First-principles data

compound	case	functional	remark	result
Sb substituting for Si at the C49-TiSi2(021)/Si(110) interface	1.19 × 10¹⁴ atoms per square centimeter	r²SCAN	the contact is strongly strained; the reference site may not be converged; an idealized interface; this method failed its lab check	segregation energy (from the interior of Si) -1.43 eV; segregation energy (from the interior of C49-TiSi2) -1.53 eV; partition energy (inside C49-TiSi2 less inside Si) 0.11 eV
F as an interstitial at the interface of Ti(0001) on 4H-SiC(0001)	3.05×10¹⁴ per cm²	HSE	the contact is strongly strained; the reference site may not be converged; a lone dopant may differ; an idealized interface; the same calculation in r2SCAN failed its lab check on Si and Ge	segregation energy (from the interior of 4H-SiC) -6.15 eV; segregation energy (from the interior of Ti) -0.19 eV; partition energy (inside Ti less inside 4H-SiC) -5.96 eV
Te-for-As substitution at the Ag/GaAs interface, Ag(110) on GaAs(110)	2.2 × 10¹⁴ atoms per square centimeter	HSE	the reference site may not be converged; a lone dopant may differ; an idealized interface; the same calculation in r2SCAN failed its lab check on Si and Ge	segregation energy (from the interior of GaAs) -1.43 eV
B in place of Si at the interface of Ag(111) on Si(111)	0.65×10¹⁴ per cm²	r²SCAN	a nearly equal site gives another shift; an idealized interface; this method failed its lab check	segregation energy (from the interior of Si) -0.12 eV; shift of the electron barrier (doped less clean) -0.02 eV
Si→As substitution at the Er3Si5(11-21)/Si(001) junction interface	1.69 × 10¹⁴ atoms per square centimeter	r²SCAN	a lone dopant may differ; an idealized interface; this method failed its lab check	segregation energy (from the interior of Si) -1.34 eV; segregation energy (from the interior of Er3Si5) -0.51 eV; partition energy (inside Er3Si5 less inside Si) -0.82 eV; shift of the electron barrier (doped less clean) -0.04 eV
Si→As substitution at the WSi2(110)/Si(001) junction interface	0.56 × 10¹⁴ atoms per square centimeter	r²SCAN	a nearly equal site gives another shift; the reference site may not be converged; an idealized interface; this method failed its lab check	segregation energy (from the interior of Si) -0.68 eV; segregation energy (from the interior of WSi2) -1.46 eV
N_Si substitutional defect at the Si(001)-SiO2 interface, abrupt-interface model	1.69 × 10¹⁴ atoms per square centimeter	r²SCAN	another sort of site lies lower; a lone dopant may differ; an idealized interface; this method failed its lab check	segregation energy (from the interior of Si) -1.10 eV; potential step from the dopant (rise of SiO2's bands against Si's) -0.09 eV
Si→P substitution at the Sc3Si5(11-20)/Si(001) junction interface	1.12 × 10¹⁴ atoms per square centimeter	HSE	an idealized interface; the same calculation in r2SCAN failed its lab check	segregation energy (from the interior of Si) -1.40 eV; segregation energy (from the interior of Sc3Si5) -0.61 eV; partition energy (inside Sc3Si5 less inside Si) -0.79 eV; shift of the electron barrier (doped less clean) 0.09 eV
substitutional Bi on the Sb site at the InAs/GaSb(001) interface	1.33 × 10¹⁴ atoms per square centimeter	HSE	-	segregation energy (from the interior of GaSb) 0.00 eV; shift of the band offsets (InAs less GaSb) 0.00 eV
Si→Ge substitution at the NiSi(100)/Si(111) junction interface	1.3 × 10¹⁴ atoms per square centimeter	r²SCAN	the contact is strongly strained; an idealized interface; this method failed its lab check	segregation energy (from the interior of Si) -0.01 eV; segregation energy (from the interior of NiSi) -0.44 eV; partition energy (inside NiSi less inside Si) 0.43 eV
chlorine at an interfacial interstitial position in the PtSi(110)/Si0.5Ge0.5(111) contact	0.63 × 10¹⁴ atoms per square centimeter	r²SCAN	an idealized interface; this method failed its lab check	segregation energy (from the interior of Si0.5Ge0.5) -2.40 eV; segregation energy (from the interior of PtSi) -4.94 eV
Ga_Si substitutional defect at the Ti3SiC2(0001)//4H-SiC(0001) interface	0.76 × 10¹⁴ atoms per square centimeter	r²SCAN	the reference site may not be converged; an idealized interface; this method failed its lab check on Si and Ge	segregation energy (from the interior of 4H-SiC) -0.46 eV; segregation energy (from the interior of Ti3SiC2) 1.02 eV
substitutional Se impurity (As or P site) at the In0.5Ga0.5As/InP(001) interface	1.43 × 10¹⁴ atoms per square centimeter	r²SCAN	-	segregation energy (from the interior of InP) -0.06 eV; segregation energy (from the interior of In0.5Ga0.5As) 0.00 eV; partition energy (inside In0.5Ga0.5As less inside InP) -0.06 eV